| formula | symmetry | method | result |
|---|---|---|---|
| LaPdCuGa2 | P4/nmm, #129 | r²SCAN | imaginary part of the dielectric constant due to interband transitions at 3 eV 6.4; imaginary part of the dielectric constant due to interband transitions at 5 eV 6.8 |
| Y2Pd4Zn5 | Fmmm, #69 | r²SCAN | imaginary part of the dielectric constant due to interband transitions at 0.5 eV 113; imaginary part of the dielectric constant due to interband transitions at 0.75 eV 45; imaginary part of the dielectric constant due to interband transitions at 1 eV 26; imaginary part of the dielectric constant due to interband transitions at 1.25 eV 25; imaginary part of the dielectric constant due to interband transitions at 1.5 eV 20; imaginary part of the dielectric constant due to interband transitions at 2 eV 13 |
| Ca3Pd2Zn2As4 | P-3m1, #164 | r²SCAN | imaginary part of the dielectric constant due to interband transitions at 0.5 eV 4.5; imaginary part of the dielectric constant due to interband transitions at 0.75 eV 6.7; imaginary part of the dielectric constant due to interband transitions at 1 eV 10; imaginary part of the dielectric constant due to interband transitions at 1.25 eV 3.8; imaginary part of the dielectric constant due to interband transitions at 1.5 eV 2.2; imaginary part of the dielectric constant due to interband transitions at 2 eV 7.1 |
| RhTeS2 | R-3m | r²SCAN | imaginary part of the dielectric constant due to interband transitions at 0.5 eV 2.3; imaginary part of the dielectric constant due to interband transitions at 0.75 eV 7.2; imaginary part of the dielectric constant due to interband transitions at 1 eV 12; imaginary part of the dielectric constant due to interband transitions at 1.25 eV 16; imaginary part of the dielectric constant due to interband transitions at 1.5 eV 19; imaginary part of the dielectric constant due to interband transitions at 2 eV 19 |